First-principles data

Zr₃Pd₄Bi₄ intermetallic (I4̄2m) | r2SCAN + SOC (remark: The undoped crystal's own electrons and holes change the coefficient by 10 μV/K or more up to 10¹⁹ per cm³ at 600 K and up to 10²⁰ at 900 K, and the second set's often at heavier doping and lower temperature too. Those values, of which some even have their sign reversed, hang on the gap, and on giving electrons and holes the same relaxation time. HSE06 gives these bands a gap of 0.54 eV) | undoped Seebeck coefficient (300 K): -217 μV/K | undoped Seebeck coefficient (600 K): -114 μV/K | undoped Seebeck coefficient (900 K): -107 μV/K
AgCuOS (P2₁/m) | DFT-r2SCAN | states at the Fermi level per eV per atom of its element (Ag 4d): 0.22 | states at the Fermi level per eV per atom of its element (Cu 3d): 0.55 | states at the Fermi level per eV per atom of its element (O 2p): 0.45 | states at the Fermi level per eV per atom of its element (S 3p): 0.83
chromium nitride Cr₃N (P6₃22), -1.5% isotropic strain within the (0001) plane | HSE12s | volume: 9.4 Å³ per atom
Ni3Sn2As2 (R-3m) | DFT-r2SCAN | energy of formation: -0.14 eV per atom
HfCo₆Zn₅ intermetallic, film, in (010) orientation,, film thickness ~12 Å, {110}-oriented with respect to the parent cubic axes, In in place of the outermost Zn | N12 | computed band gap: 0.00 eV
cubic double perovskite barium zinc tungstate | r2SCANh | computed smallest direct gap: 4.342 eV
strontium magnesium phosphide Sr₂MgP₂ (Ibam) | DFT-HSE06 | computed band gap: 1.97 eV
TaCr₂SiC₄ (P3m1), at 4.5 gigapascals | PET-OMat-S (machine-learned potential) | lowest optical phonon at the zone centre (negative if imaginary): 72.76 cm⁻¹
La3MnGaSe7 (P63) | DFT-r2SCAN | slowest magnon speed: 1.2 km/s
C₄H₅ON₂Br (P1̄) | r2SCAN+rVV10 | energy above hull: 396 meV/atom | cohesive energy: 4.44 eV/atom | density: 2.12 g/cm³
scandium gallium aluminum oxide ScGa₂AlO₆ (C2/c), temperature: 600 K | DFT-r2SCAN | lattice thermal conductivity within one 100 nm grain (a): 3.4 W/(m K) | lattice thermal conductivity within one 100 nm grain (b): 3.8 W/(m K) | lattice thermal conductivity within one 100 nm grain (c): 5.3 W/(m K)
Pd₈Sn₃ intermetallic (C2/m) | DFT-HSE06 | energy of formation: -0.66 eV per atom
KOH·4H₂O (P2₁/c) | r2SCAN+rVV10 | field gradient Vzz (K): 2.65 ×10²¹ V/m² | field gradient's asymmetry (K): 0.49 | quadrupole coupling size (K): 3.87 MHz | highest NQR line (K): 2.01 MHz
LiBeBO₃ (P1̄), electron transport | HSE06 + SOC | highest power factor over relaxation time (300 K): 3.5 ×10¹⁰ W/(m K² s) | highest power factor over relaxation time (600 K): 12 ×10¹⁰ W/(m K² s) | highest power factor over relaxation time (900 K): 23 ×10¹⁰ W/(m K² s)
Mg2ScCr3S8 (R-3m), at 300 K | DFT-r2SCAN | frequency below which heat is carried in 100 nm grains (50%): 83 cm-1 | frequency below which heat is carried in 100 nm grains (90%): 220 cm-1
C₂₆H₂₂Cu₃N₈O₁₀ (P1̄) | r2SCAN+rVV10 | bulk modulus: 28 GPa